Calculations on Ta3ZrW2 in P4/mmm with hybrid DFT (HSE06) yield a wavenumber of the lowest-lying optical phonon at the Brillouin zone centre (negative if imaginary) of 50.91 cm-1. Calculations on In3Al2P5 in Imm2 with DFT-PBEsol yield a wavenumber of the lowest-lying optical phonon at the Brillouin zone centre (negative if imaginary) of 58.26 cm-1, a mean clamped-ion dielectric constant of 9.810, a lattice thermal conductivity at 300 K, averaged over x, y and z of 25.12 W/(m K), a directionally averaged lattice thermal conductivity at 300 K without isotope scattering of 25.18 W/(m K) and a static refractive index n(0) averaged over directions of 3.132. With SevenNet-l3i5 (machine-learned potential), we obtain for inverse perovskite InLa₃O a wavenumber of the lowest-lying optical phonon at the Brillouin zone centre (negative if imaginary) of 29.58 cm-1. Calculations on Ag₂BGaSSe₃ in P1, #1 ((001) biaxial strain, ε_∥ = +2%, ε_⊥ = 0) with DFT-PBEsol yield a wavenumber of the lowest-lying optical phonon at the Brillouin zone centre (negative if imaginary) of 30.19 cm-1. With r²SCAN+D3(BJ)-ATM, we obtain for Ge₂O₈SiSn in P4̄, #81 a wavenumber of the lowest-lying optical phonon at the Brillouin zone centre (negative if imaginary) of 34.87 cm-1, a mean clamped-ion dielectric constant of 2.599, a static refractive index n(0) averaged over directions of 1.612 and a birefringence Δn (n_e − n_o) of 0.037. Calculations on Al₃InP₄ in P3m1, #156 with DFT-PBEsol yield a wavenumber of the lowest-lying optical phonon at the Brillouin zone centre (negative if imaginary) of 56.26 cm-1, a mean clamped-ion dielectric constant of 8.866, a static refractive index n(0) averaged over directions of 2.978 and a birefringence Δn (n_e − n_o) of 0.087. With r²SCAN+D3(BJ), we obtain for copper(I) sulfide in C2/m, #12 (remark: doubtful) a wavenumber of the lowest-lying optical phonon at the Brillouin zone centre (negative if imaginary) of -32.33 cm-1. With SOGGA, we obtain for BaLaTe₂ in R3̄m, #166 a wavenumber of the lowest-lying optical phonon at the Brillouin zone centre (negative if imaginary) of 88.34 cm-1. Calculations on W3Al4 in I4/mmm (on the lattice of W3Si4) with DFT-PBEsol yield a wavenumber of the lowest-lying optical phonon at the Brillouin zone centre (negative if imaginary) of 90.88 cm-1. With DFT-PBEsol, we obtain for Au₂CuFe in P4/mmm, #123 a wavenumber of the lowest-lying optical phonon at the Brillouin zone centre (negative if imaginary) of 73.96 cm-1. With DFT-PBEsol, we obtain for Cd₂Hg₃Se₅ in R3m, #160 a wavenumber of the lowest-lying optical phonon at the Brillouin zone centre (negative if imaginary) of 17.83 cm-1, a lattice thermal conductivity at 300 K, averaged over x, y and z of 1.391 W/(m K), a phonon thermal conductivity κ_ph in the plane normal to c at 300 K of 1.575 W/(m K) and a directionally averaged lattice thermal conductivity at 300 K without isotope scattering of 1.400 W/(m K). With hybrid DFT (HSE06), we obtain for P₂RuW in P6₃/mmc, #194 a wavenumber of the lowest-lying optical phonon at the Brillouin zone centre (negative if imaginary) of 96.92 cm-1. With DFT-PBEsol, we obtain for Ni₇Ru₃ in C2/m, #12 a wavenumber of the lowest-lying optical phonon at the Brillouin zone centre (negative if imaginary) of 112.5 cm-1. Calculations on dinickel germanide in P6₃/mmc, #194 ((112̄0) biaxial strain, ε_∥ = +1%, ε_⊥ = 0) with DFT (r2SCAN) yield a wavenumber of the lowest-lying optical phonon at the Brillouin zone centre (negative if imaginary) of 92.96 cm-1. With EAM (force field), we obtain for Ti3Co2Cu3 in P-62m a wavenumber of the lowest-lying optical phonon at the Brillouin zone centre (negative if imaginary) of 53.32 cm-1. Calculations on Mg₂OS₃Zr in Cm, #8 with DFT-PBEsol yield a wavenumber of the lowest-lying optical phonon at the Brillouin zone centre (negative if imaginary) of 89.89 cm-1, a mean clamped-ion dielectric constant of 5.299 and a static refractive index n(0) averaged over directions of 2.302. Calculations on Mg3AgAl3Ge2 in P-62m with PET-MAD-S 1.6 (machine-learned potential) yield a wavenumber of the lowest-lying optical phonon at the Brillouin zone centre (negative if imaginary) of 92.99 cm-1. With PET-OMAD-S (machine-learned potential), we obtain for Lu₃P₆YZr₂ in Amm2, #38 a wavenumber of the lowest-lying optical phonon at the Brillouin zone centre (negative if imaginary) of 54.15 cm-1. Calculations on Ag₂AlBS₄ in I4̄, #82 with MACE-MPA-0 (machine-learned potential) yield a wavenumber of the lowest-lying optical phonon at the Brillouin zone centre (negative if imaginary) of 42.93 cm-1. With DFT-PBEsol, we obtain for SnGeSi4 in I-4m2 a wavenumber of the lowest-lying optical phonon at the Brillouin zone centre (negative if imaginary) of 75.76 cm-1, a lattice thermal conductivity at 300 K, averaged over x, y and z of 34.26 W/(m K), a phonon thermal conductivity κ_ph in the plane normal to c at 300 K of 39.24 W/(m K) and a directionally averaged lattice thermal conductivity at 300 K without isotope scattering of 38.32 W/(m K). Calculations on AlNi₅ in Cmmm, #65 (under uniaxial strain of -3% in the [001] direction) with EAM (force field) yield a wavenumber of the lowest-lying optical phonon at the Brillouin zone centre (negative if imaginary) of 184.4 cm-1. Calculations on KP₆ in Pm3̄m, #221 with PET-OMAD-S (machine-learned potential) yield a wavenumber of the lowest-lying optical phonon at the Brillouin zone centre (negative if imaginary) of -88.86 cm-1. With hybrid DFT (HSE06), we obtain for Mg₂Pb₂S₃Se in Pmm2, #25 a wavenumber of the lowest-lying optical phonon at the Brillouin zone centre (negative if imaginary) of -55.03 cm-1. With DFT (r2SCAN), we obtain for hexagonal cadmium selenide (under uniaxial strain of -0.75% in the [112̄0] direction) a wavenumber of the lowest-lying optical phonon at the Brillouin zone centre (negative if imaginary) of 33.57 cm-1. Calculations on Ag₅MgSr in I4̄m2, #119 with hybrid DFT (HSE06) yield a wavenumber of the lowest-lying optical phonon at the Brillouin zone centre (negative if imaginary) of 61.73 cm-1. With DFT (LDA), we obtain for F₆LiRbZn in P312, #149 (under uniaxial strain of +0.75% in the [0001] direction) a wavenumber of the lowest-lying optical phonon at the Brillouin zone centre (negative if imaginary) of 17.36 cm-1. With DFT-PBEsol, we obtain for BaO₁₀Si₂Sr₅ in Fmm2, #42 a wavenumber of the lowest-lying optical phonon at the Brillouin zone centre (negative if imaginary) of 35.87 cm-1, a mean clamped-ion dielectric constant of 3.604 and a static refractive index n(0) averaged over directions of 1.899. Calculations on CIn₂O in P4̄m2, #115 with DFT-PBEsol yield a wavenumber of the lowest-lying optical phonon at the Brillouin zone centre (negative if imaginary) of 118.5 cm-1 and a phonon thermal conductivity κ_ph in the plane normal to c at 300 K of 46.59 W/(m K). Calculations on PtSSe₃Zr in P3m1, #156 ((0001) biaxial strain, ε_∥ = +2.25%, ε_⊥ = 0) with rVV10 yield a wavenumber of the lowest-lying optical phonon at the Brillouin zone centre (negative if imaginary) of 24.27 cm-1. Calculations on Pb2SnBr6 in R-3m with r²SCAN+rVV10 yield a wavenumber of the lowest-lying optical phonon at the Brillouin zone centre (negative if imaginary) of 15.44 cm-1. With hybrid DFT (HSE06), we obtain for MoNi in Pmma, #51 (+6.75% shear, axes [001] and [100]) a wavenumber of the lowest-lying optical phonon at the Brillouin zone centre (negative if imaginary) of 42.80 cm-1. With DFT-PBEsol, we obtain for cerium oxyselenide in P3̄m1, #164 a wavenumber of the lowest-lying optical phonon at the Brillouin zone centre (negative if imaginary) of 108.3 cm-1.